When MgAg3Zn8 (space group P3m1) is calculated with r2SCAN, the mean Bader basin volume (Mg) is 6.2 Å³, the mean Bader basin volume (Ag) is 19.3 Å³ and the mean Bader basin volume (Zn) is 14.8 Å³.
We ran r2SCAN on PdPtAu2Sn6 (space group P21/c) and found that its mean Bader basin volume (Pd) is 20.3 Å³, its mean Bader basin volume (Pt) is 24.1 Å³, its mean Bader basin volume (Au) is 24.4 Å³ and its mean Bader basin volume (Sn) is 22.5 Å³.
When monoclinic CrSiF6·4H2O (space group P21/c) is calculated with r2SCAN+U+rVV10, the mean Bader basin volume (Cr) is 10.8 Å³, the mean Bader basin volume (H) is 1.6 Å³, the mean Bader basin volume (Si) is 2.3 Å³, the mean Bader basin volume (O) is 16.6 Å³ and the mean Bader basin volume (F) is 14.0 Å³.
We ran r2SCAN+rVV10 on orthorhombic vanadium(V) oxyfluoride (VOF3) (space group P212121) and found that its mean Bader basin volume (V) is 6.3 Å³, its mean Bader basin volume (O) is 13.2 Å³ and its mean Bader basin volume (F) is 12.9 Å³.
We ran r2SCAN+rVV10 on K6Br5F (space group C2/m) and found that its mean Bader basin volume (K) is 21.8 Å³, its mean Bader basin volume (Br) is 45.7 Å³ and its mean Bader basin volume (F) is 23.5 Å³.
When monoclinic Tl3In(AsO4)2 (space group C2/m) is calculated with r2SCAN, the mean Bader basin volume (Tl) is 27.1 Å³, the mean Bader basin volume (In) is 11.7 Å³, the mean Bader basin volume (As) is 7.6 Å³ and the mean Bader basin volume (O) is 15.0 Å³.
We ran r2SCAN on MgPtSn2 (space group P21/m) and found that its mean Bader basin volume (Mg) is 7.5 Å³, its mean Bader basin volume (Pt) is 29.2 Å³ and its mean Bader basin volume (Sn) is 24.5 Å³.
We ran r2SCAN on orthorhombic K2HgCl2F2 (space group Pbam) and found that its mean Bader basin volume (K) is 19.9 Å³, its mean Bader basin volume (Hg) is 19.1 Å³, its mean Bader basin volume (Cl) is 30.4 Å³ and its mean Bader basin volume (F) is 17.8 Å³.
We ran r2SCAN on monoclinic Sr3CaPt2 (space group C2/m) and found that its mean Bader basin volume (Sr) is 29.2 Å³, its mean Bader basin volume (Ca) is 16.2 Å³ and its mean Bader basin volume (Pt) is 51.9 Å³.
When monoclinic C10H13NO (space group P21) is calculated with r2SCAN+rVV10, the mean Bader basin volume (C) is 10.1 Å³, the mean Bader basin volume (H) is 6.5 Å³, the mean Bader basin volume (O) is 16.6 Å³ and the mean Bader basin volume (N) is 13.1 Å³.
We ran r2SCAN on monoclinic Na3Ce2InS6 (space group C2/m) and found that its mean Bader basin volume (Na) is 9.6 Å³, its mean Bader basin volume (Ce) is 20.2 Å³, its mean Bader basin volume (In) is 15.8 Å³ and its mean Bader basin volume (S) is 33.2 Å³.
When ThSe (space group Pm-3m) is calculated with r2SCAN, the mean Bader basin volume (Th) is 24.6 Å³ and the mean Bader basin volume (Se) is 24.6 Å³.
We ran r2SCAN on orthorhombic Am3TaO7 (space group Cmcm) and found that its mean Bader basin volume (Am) is 17.5 Å³, its mean Bader basin volume (Ta) is 9.1 Å³ and its mean Bader basin volume (O) is 13.5 Å³.
When Sr12As6N (space group R-3) is calculated with r2SCAN+rVV10, the mean Bader basin volume (Sr) is 24.1 Å³, the mean Bader basin volume (As) is 50.6 Å³ and the mean Bader basin volume (N) is 37.5 Å³.
We ran r2SCAN on tetragonal RbCaFe4As4 (space group P4/mmm) and found that its mean Bader basin volume (Rb) is 26.6 Å³, its mean Bader basin volume (Ca) is 14.4 Å³, its mean Bader basin volume (Fe) is 13.1 Å³ and its mean Bader basin volume (As) is 28.1 Å³.
When GaHI4 (space group P-1) is calculated with r2SCAN+rVV10, the mean Bader basin volume (Ga) is 15.7 Å³, the mean Bader basin volume (H) is 5.3 Å³ and the mean Bader basin volume (I) is 47.7 Å³.
We ran r2SCAN on Mg3Pd12Cu (space group P4/mmm) and found that its mean Bader basin volume (Mg) is 5.3 Å³, its mean Bader basin volume (Pd) is 17.6 Å³ and its mean Bader basin volume (Cu) is 11.3 Å³.
We ran r2SCAN on tetragonal Nb2MoRu5B2 (space group P4/mbm) and found that its mean Bader basin volume (Nb) is 13.0 Å³, its mean Bader basin volume (Mo) is 13.4 Å³, its mean Bader basin volume (Ru) is 15.4 Å³ and its mean Bader basin volume (B) is 7.1 Å³.
We ran r2SCAN on orthorhombic Ca2Au3In4Ge2 (space group Cmmm) and found that its mean Bader basin volume (Ca) is 15.4 Å³, its mean Bader basin volume (Au) is 28.6 Å³, its mean Bader basin volume (In) is 21.7 Å³ and its mean Bader basin volume (Ge) is 27.2 Å³.
We ran r2SCAN on monoclinic Ag2Ga8Al (space group C2/m) and found that its mean Bader basin volume (Ag) is 21.7 Å³, its mean Bader basin volume (Ga) is 19.4 Å³ and its mean Bader basin volume (Al) is 10.6 Å³.
We ran r2SCAN on Co3Ga (space group P63/mmc) and found that its mean Bader basin volume (Co) is 11.2 Å³ and its mean Bader basin volume (Ga) is 11.9 Å³.
We ran r2SCAN on LaNiAsN (space group P4/nmm) and found that its mean Bader basin volume (La) is 19.9 Å³, its mean Bader basin volume (Ni) is 12.5 Å³, its mean Bader basin volume (As) is 16.3 Å³ and its mean Bader basin volume (N) is 15.0 Å³.
When tetragonal titanium diarsenide (TiAs2) (space group I4/mcm) is calculated with r2SCAN, the mean Bader basin volume (Ti) is 10.2 Å³ and the mean Bader basin volume (As) is 21.0 Å³.
When HfMn6Ga6 (space group Imm2) is calculated with r2SCAN, the mean Bader basin volume (Hf) is 15.7 Å³, the mean Bader basin volume (Mn) is 12.9 Å³ and the mean Bader basin volume (Ga) is 16.9 Å³.
When monoclinic Ca3Au3Sn (space group C2/m) is calculated with r2SCAN, the mean Bader basin volume (Ca) is 15.0 Å³, the mean Bader basin volume (Au) is 34.7 Å³ and the mean Bader basin volume (Sn) is 27.8 Å³.
We ran r2SCAN+rVV10 on triclinic C18H20N4 (space group P-1) and found that its mean Bader basin volume (C) is 9.2 Å³, its mean Bader basin volume (H) is 6.6 Å³ and its mean Bader basin volume (N) is 16.2 Å³.
We ran r2SCAN on hexagonal CaY5 (space group P-62m) and found that its mean Bader basin volume (Ca) is 17.9 Å³ and its mean Bader basin volume (Y) is 37.5 Å³.
When orthorhombic ScFe2B6 (space group Immm) is calculated with r2SCAN, the mean Bader basin volume (Sc) is 10.1 Å³, the mean Bader basin volume (Fe) is 8.8 Å³ and the mean Bader basin volume (B) is 8.1 Å³.
When monoclinic Ta2RhSe6 (space group C2/m) is calculated with r2SCAN+rVV10, the mean Bader basin volume (Rh) is 18.2 Å³, the mean Bader basin volume (Ta) is 12.9 Å³ and the mean Bader basin volume (Se) is 25.6 Å³.
When Ca2TaVO6 (space group P-1) is calculated with r2SCAN+U, the mean Bader basin volume (Ca) is 11.8 Å³, the mean Bader basin volume (Ta) is 8.8 Å³, the mean Bader basin volume (V) is 7.7 Å³ and the mean Bader basin volume (O) is 12.9 Å³.
When tetragonal LaNiP (space group I41md) is calculated with r2SCAN, the mean Bader basin volume (La) is 20.7 Å³, the mean Bader basin volume (Ni) is 15.4 Å³ and the mean Bader basin volume (P) is 21.2 Å³.
When rhombohedral Mn6TaO12 (space group R-3) is calculated with r2SCAN+U, the mean Bader basin volume (Mn) is 8.1 Å³, the mean Bader basin volume (Ta) is 9.0 Å³ and the mean Bader basin volume (O) is 12.0 Å³.